DFT results

YCuIn in P-62m
functional: r2SCAN+D3(BJ)
conventional cell volume: 184.9 Å³
number of formula units Z: 3

CaAg$_{2}$Se$_{2}$ (calcium silver selenide) in P$\bar{3}$m1, trigonal
functional: r2SCAN
conventional cell volume (5 atoms): 115.8 Å³